compound  space group  functional  theoretical E_gap [eV]
monoclinic Li2B2O8H4  P21/c, No. 14  HSE06  6.09